Calculated properties

Crystal & Space group & Case & Theory & Remark & Result \\
\hline
WO$_{3}$ (tungsten trioxide) & P2$_{1}$/c & N at the O position, site multiplicity 4, Wyckoff letter e, coordinates 0.04 0.54 0.28 & r2SCAN with HSE06 band edges & - & zero-phonon energy for electron capture at a centre of charge 0 1.56 eV; d$_{FC}$ (electron capture, initial charge state 0) 1.08 eV; mean phonon energy ħω for electron capture at q = 0 58 meV; lower limit on the Huang–Rhys factor for electron capture by a center of charge 0 18.6; classical electron capture barrier for charge state 0 0.05 eV \\
CaAl$_{2}$SiO$_{6}$ & Cc & Li at the Ca position & r2SCAN with HSE06 band edges & further charges may be stable & zero-phonon energy for electron capture at a centre of charge 0 4.64 eV; d$_{FC}$ (electron capture, initial charge state 0) 1.44 eV; mean phonon energy ħω for electron capture at q = 0 71 meV; lower limit on the Huang–Rhys factor for electron capture by a center of charge 0 20.2; classical electron capture barrier for charge state 0 1.77 eV; peak emission energy E$_{em}$ for electron capture at charge 0 (if radiative) 3.20 eV \\
CaMgGe2O6 & C2/c & Ca vacancy & r2SCAN with HSE06 band edges & - & zero-phonon energy for electron capture at a centre of charge -1 3.06 eV; d$_{FC}$ (electron capture, initial charge state -1) 1.29 eV; mean phonon energy ħω for electron capture at q = -1 63 meV; lower limit on the Huang–Rhys factor for electron capture by a center of charge -1 20.6; classical electron capture barrier for charge state -1 0.61 eV; peak emission energy E$_{em}$ for electron capture at charge -1 (if radiative) 1.77 eV \\